With PBE, we obtain for AlGaAsSb [R3m, rhombohedral] a unit cell volume (hexagonal axes) of 324.3 Å³, a number of formula units Z of 3 and a volume per atom of 27.02 Å³. With MEAM (force field), we obtain for bcc Co a unit cell volume (2 atoms) of 22.14 Å³. Calculations on L12 Al₃Nb with MACE-MPA-0 (machine-learned potential) yield a unit cell volume (Z = 1) of 63.63 Å³. Calculations on ordered Hg₀.₂₅Zn₀.₇₅Se [P3m1, trigonal] with PBEsol yield a unit cell volume of 191.6 Å³ and a number of atoms in the cell of 8. With r2SCAN+rVV10, we obtain for Si₂CN₄ [Cmc2₁, orthorhombic] a unit cell volume of 367.1 Å³, a number of atoms in the cell of 28 and a volume per atom of 13.11 Å³. Calculations on cubic perovskite SnSrO₃ with HSE06 yield a unit cell volume (Z = 1) of 66.65 Å³ and a volume per atom of 13.33 Å³. Calculations on Y₂NI₃ [C2/m, monoclinic] with r2SCAN+rVV10 yield a unit cell volume of 737.3 Å³ and a number of atoms in the cell of 24. Calculations on HgTe [F4̄3m, cubic] with AM05 yield a unit cell volume (8 atoms) of 280.3 Å³. With SevenNet-l3i5 (machine-learned potential), we obtain for In₂PdNi₅ [I4/mmm, tetragonal] a unit cell volume (16 atoms) of 220.3 Å³. Calculations on Nb₂Se [P4/nmm, tetragonal] with SCAN+rVV10 yield a unit cell volume of 114.0 Å³ and a number of formula units Z of 2. With PET-OMat-S+D3(BJ) (machine-learned potential), we obtain for In₂S₃ [C2/m, monoclinic] a unit cell volume (20 atoms) of 455.0 Å³. Calculations on Gd₅Si₃ [P6₃/mcm, hexagonal] with BLYP yield a unit cell volume of 429.1 Å³ and a number of formula units Z of 2.